{"compound": "CaZn2As2", "space_group": "#164", "method": "r²SCAN+rVV10", "conventional cell volume [Å³]": 102.7, "number of atoms in the cell": 5, "volume per atom [Å³]": 20.53}
{"compound": "Nb3Cu", "space_group": "#223", "method": "r2SCAN", "unit cell volume [Å³]": 132.7, "number of atoms in the cell": 8}
{"compound": "K2Li2AsBr", "space_group": "#160", "method": "PBEsol", "volume of the unit cell (hexagonal axes) [Å³]": 586.9, "number of formula units Z": 3}
{"compound": "Cs2AlF5", "space_group": "#123", "method": "PET-MAD-S 1.6+D3(BJ) (machine-learned potential)", "volume of the unit cell (8 atoms) [Å³]": 163.0, "volume per atom [Å³]": 20.37}
{"compound": "WO3", "space_group": "Pm-3m", "method": "r2SCAN", "unit cell volume [Å³]": 54.65, "number of formula units Z": 1}
{"compound": "HfZr3Si8", "space_group": "#38", "method": "r2SCAN", "cell volume V [Å³]": 398.4, "number of formula units Z": 2, "volume per atom [Å³]": 16.60}
{"compound": "ThAsS", "space_group": "#129", "method": "r2SCAN", "volume of the conventional unit cell (Z = 2) [Å³]": 135.4}
{"compound": "Rh3Al4", "space_group": "#12", "method": "r2SCAN", "unit cell volume [Å³]": 204.4, "number of atoms in the cell": 14}
{"compound": "Pd10CdNi", "space_group": "C2/m", "method": "r2SCAN", "unit cell volume [Å³]": 359.8, "number of atoms in the cell": 24, "volume per atom [Å³]": 14.99}
{"compound": "Ga2Te3", "space_group": "I41md", "method": "PBEsol", "unit cell volume [Å³]": 689.4, "number of atoms in the cell": 20, "volume per atom [Å³]": 34.47}
{"compound": "CoSnO3", "space_group": "#148", "method": "PET-OMat-S (machine-learned potential)", "unit cell volume (hexagonal axes) [Å³]": 353.9, "number of atoms in the cell": 30}
{"compound": "ZnCN2", "space_group": "#166", "method": "rev-vdW-DF2", "cell volume (hexagonal axes, 12 atoms) [Å³]": 128.4}
{"compound": "RbCdCO3F", "space_group": "#187", "method": "SevenNet-0+D3(BJ) (machine-learned potential)", "volume of the conventional unit cell [Å³]": 103.8, "number of formula units Z": 1, "volume per atom [Å³]": 14.83}
{"compound": "ordered Ga0.4Al0.6As", "space_group": "#119", "method": "r²SCAN+D3(BJ)", "unit cell volume (20 atoms) [Å³]": 450.4, "volume per atom [Å³]": 22.52}
{"compound": "ordered Cd0.75Hg0.25Se", "space_group": "#160", "method": "r²SCAN+D3(BJ)-ATM", "unit cell volume (hexagonal axes) [Å³]": 687.8, "number of atoms in the cell": 24}
{"compound": "CsSH", "space_group": "#87", "method": "r²SCAN+rVV10", "cell volume [Å³]": 604.6, "number of atoms in the cell": 24}
{"compound": "Na2CuBN2", "space_group": "#139", "method": "HSE06", "unit cell volume (12 atoms) [Å³]": 164.5}
{"compound": "Ti2CoAl8", "space_group": "P4/mmm", "method": "OFR2", "volume of the conventional unit cell [Å³]": 166.0, "number of formula units Z": 1}
{"compound": "RuSi2P4", "space_group": "#8", "method": "r2SCAN", "unit cell volume (14 atoms) [Å³]": 229.2, "volume per atom [Å³]": 16.37}
{"compound": "Nb2Co3Ga", "space_group": "#194", "method": "r2SCAN", "unit cell volume [Å³]": 164.6, "number of formula units Z": 2}
{"compound": "Pd2CuSn", "space_group": "Fmmm", "method": "optB88-vdW", "volume of the conventional unit cell [Å³]": 252.2, "number of atoms in the cell": 16}
{"compound": "α-SmB3O6", "method": "PBE0", "cell volume [Å³]": 397.2, "number of formula units Z": 4, "volume per atom [Å³]": 9.930}
{"compound": "NbMoB2", "space_group": "#38", "method": "PBEsol", "unit cell volume (8 atoms) [Å³]": 85.30}
{"compound": "GaSiGe2C3N", "space_group": "#6", "method": "r2SCAN", "volume of the unit cell [Å³]": 90.97, "number of atoms in the cell": 8}
{"compound": "Ba2NiTeO6", "space_group": "#225", "method": "PBEsol", "remark": "not the ground state", "unit-cell volume [Å³]": 524.0, "number of atoms in the cell": 40}
{"compound": "NaEuS2", "space_group": "#166", "method": "PET-OMat-S (machine-learned potential)", "cell volume (hexagonal axes) [Å³]": 290.0, "number of formula units Z": 3}
{"compound": "cubic HgTe", "space_group": "#216", "method": "BLYP+D3(BJ)", "unit cell volume [Å³]": 274.1, "number of atoms in the cell": 8, "volume per atom [Å³]": 34.26}
{"compound": "Cu3NbSe3Te", "space_group": "#160", "method": "r2SCAN", "unit-cell volume (hexagonal axes) [Å³]": 567.2, "number of formula units Z": 3, "volume per atom [Å³]": 23.63}
{"compound": "Ca4FeO5", "space_group": "#87", "method": "r2SCAN", "cell volume [Å³]": 258.1, "number of formula units Z": 2}
{"compound": "Na2InGaSn4", "space_group": "P21", "method": "r²SCAN+rVV10", "volume of the conventional unit cell [Å³]": 447.7, "number of formula units Z": 2}
{"compound": "SrBe3O4", "space_group": "#190", "method": "r²SCAN+rVV10", "unit-cell volume (16 atoms) [Å³]": 161.8, "volume per atom [Å³]": 10.11}
{"compound": "Al2GeO5", "space_group": "#63", "method": "MACE-MPA-0+D3(BJ) (machine-learned potential)", "volume of the conventional unit cell [Å³]": 320.0, "number of formula units Z": 4, "volume per atom [Å³]": 10.00}